formula & space group & theory & energy per atom referenced to the F-43m structure [meV atom⁻¹] \\
\hline
hexagonal HfPtGe & P-62m & PET-MAD-S 1.6 (machine-learned potential) & 150.0 \\